DFT results

r²SCAN with HSE06 band edges predicts that F substituting for O in calcium metagermanate (CaGeO3) in P-1 (Wyckoff site 2i, x = 0.36, y = 0.88, z = 0.62) has a luminescence band width at 300 K for capture of a hole by the defect with charge -1 of 0.77 eV.

r²SCAN with HSE06 band edges predicts that H at an interstitial site in γ-manganese tetraphosphide has a luminescence band width at 300 K for capture of a hole by the defect with charge 0 of 0.37 eV.

r²SCAN with HSE06 band edges gives antisite Mo on the Y sublattice in Y2Mo4O15 in P21/c (remark: further charges may be stable) a PL FWHM (300 K, electron capture, initial charge +2) of 0.59 eV.

r²SCAN with HSE06 band edges gives Ni substituting for Mg in magnesium orthovanadate (Mg3V2O8) in R-3m a PL FWHM (300 K, electron capture, initial charge +1) of 0.67 eV.

r²SCAN with HSE06 band edges predicts that Al on Hf's site in HfAs2O7 in P21/c (remark: further charges may be stable) has a PL FWHM (300 K, electron capture, initial charge 0) of 0.86 eV.

r²SCAN+rVV10 with HSE06 band edges predicts that Te vacancy in Ga2TeS2 in I41md (remark: further charges may be stable) has a luminescence band width at 300 K for capture of a hole by the defect with charge -1 of 0.39 eV.

r²SCAN with HSE06 band edges gives Pb substituting for Ga in ZB gallium arsenide a luminescence band width at 300 K for capture of a hole by the defect with charge 0 of 0.20 eV.

r²SCAN with HSE06 band edges predicts that a Be vacancy defect in Be2GeSiAs4 in I-4 (2a position with (x, y, z) = (0, 0, 0)) (remark: further charges may be stable) has a luminescence band width at 300 K for capture of a hole by the defect with charge -2 of 0.18 eV.

r²SCAN+rVV10 with HSE06 band edges gives a Li vacancy defect in lithium tetraamidoaluminate (LiAl(NH2)4) in P21/c (remark: further charges may be stable) a PL FWHM (300 K, electron capture, initial charge 0) of 0.77 eV.

r²SCAN with HSE06 band edges gives S on F's site in BaWTeO5F2 in P21/c (site 4e at 0.0 0.67 0.97) (remark: further charges may be stable) a PL FWHM (300 K, electron capture, initial charge 0) of 0.61 eV.

DD-RSH-CAM gives Li substituting for Zn in zinc cyanamide (ZnCN2) in I-42d (remark: further charges may be stable) a PL FWHM (300 K, electron capture, initial charge 0) of 0.60 eV.

r²SCAN with HSE06 band edges predicts that Li substituting for Zn in ZnGa3ON3 in P1 (1a position with (x, y, z) = (0.16, 0.82, 0.25)) (remark: further charges may be stable) has a PL FWHM (300 K, electron capture, initial charge 0) of 0.50 eV.

r²SCAN with HSE06 band edges gives F substituting for O in natrotantite (Na2Ta4O11) (Wyckoff position 36f (0.03, 0.28, 0.53)) (remark: further charges may be stable) a luminescence band width at 300 K for capture of a hole by the defect with charge 0 of 0.58 eV.

r²SCAN with HSE06 band edges gives a S vacancy defect in Sr2ScGaS5 in Cmc21 (4a position with (x, y, z) = (0, 0.29, 0.02)) (remark: further charges may be stable) a luminescence band width at 300 K for capture of a hole by the defect with charge +1 of 0.46 eV.

r²SCAN with HSE06 band edges gives Nb substituting for Ti in ZnTi(BO3)2 in P21/c (remark: further charges may be stable) a luminescence band width at 300 K for capture of a hole by the defect with charge 0 of 0.69 eV.

r²SCAN with HSE06 band edges gives an O vacancy defect in LiNbO3-type magnesium metastannate (remark: further charges may be stable) a luminescence band width at 300 K for capture of a hole by the defect with charge +1 of 0.62 eV.

hybrid DFT (HSE06) predicts that Sn substituting for C in 4H-silicon carbide in P63mc (Wyckoff site 2b, x = 1/3, y = 2/3, z = 0.44) has a PL FWHM (300 K, electron capture, initial charge +1) of 0.44 eV.

r²SCAN with HSE06 band edges gives Mg substituting for La in La2NBr2F in Ibam a PL FWHM (300 K, electron capture, initial charge 0) of 0.56 eV.

r²SCAN with HSE06 band edges predicts that an As vacancy defect in wurtzite aluminum arsenide (remark: further charges may be stable) has a luminescence band width at 300 K for capture of a hole by the defect with charge 0 of 0.40 eV.

hybrid DFT (HSE06) predicts that Ga substituting for Si in beta-silicon nitride (remark: further charges may be stable) has a PL FWHM (300 K, electron capture, initial charge 0) of 0.67 eV.

DD-RSH-CAM gives F substituting for O in ferroelectric orthorhombic zirconia (4a position with (x, y, z) = (0.13, 0.43, 0.36)) (remark: further charges may be stable) a luminescence band width at 300 K for capture of a hole by the defect with charge 0 of 0.67 eV.

r²SCAN with HSE06 band edges gives N substituting for O in HgCdO2 in C2/m (remark: The perfect crystal gains by a distortion that a defect or a carrier set off in another calculation, so it is probably unstable at 0 K, and these numbers are for the undistorted form) a luminescence band width at 300 K for capture of a hole by the defect with charge -1 of 0.33 eV.

r²SCAN with HSE06 band edges gives a Mg vacancy defect in MgZn4S5 in P3m1 (1a position with (x, y, z) = (0, 0, 0)) a PL FWHM (300 K, electron capture, initial charge -1) of 0.36 eV.

r²SCAN with HSE06 band edges predicts that Co substituting for Hg in Hg2(AsO4)F in C2/c (Wyckoff position 8f (0.15, 0.39, 0.84)) has a luminescence band width at 300 K for capture of a hole by the defect with charge 0 of 0.51 eV.

r²SCAN with HSE06 band edges gives a Ca vacancy defect in Ca2VO4Cl in Pbcm (crystallographic site 4d, (x, y, z) = (0.36, 0.53, 0.25)) a PL FWHM (300 K, electron capture, initial charge -1) of 0.69 eV.

r²SCAN with HSE06 band edges gives Sb substituting for Sn in stannite-type CZTSe a luminescence band width at 300 K for capture of a hole by the defect with charge 0 of 0.22 eV.

r²SCAN+rVV10 with HSE06 band edges predicts that N substituting for Te in Na14Mg2Te9 in P-3 (6g site at (0.05, 0.69, 0.66)) has a luminescence band width at 300 K for capture of a hole by the defect with charge -1 of 0.45 eV.

r²SCAN with HSE06 band edges gives an O vacancy defect in Li5TlO4 in P42/nmc (8g site at (0.25, 0.64, 0.02)) (remark: further charges may be stable) a PL FWHM (300 K, electron capture, initial charge +1) of 0.55 eV.

r²SCAN with HSE06 band edges gives Cl on O's site in Ca3TeO6 in P21/c (site 4e at 0.26 0.73 0.43) a luminescence band width at 300 K for capture of a hole by the defect with charge 0 of 0.79 eV.

r²SCAN with HSE06 band edges predicts that an O vacancy defect in Cu2MgO4 in I41/a (remark: further charges may be stable) has a PL FWHM (300 K, electron capture, initial charge +2) of 0.26 eV.

r²SCAN with HSE06 band edges gives H at an interstitial site in Al2MoO6 in P42/mnm (remark: further charges may be stable) a luminescence band width at 300 K for capture of a hole by the defect with charge 0 of 0.64 eV.

r²SCAN with HSE06 band edges predicts that Cl substituting for O in β-lithium orthotantalate in C2/c (Wyckoff position 8f (0.06, 0.14, 0.62)) (remark: further charges may be stable) has a luminescence band width at 300 K for capture of a hole by the defect with charge 0 of 0.77 eV.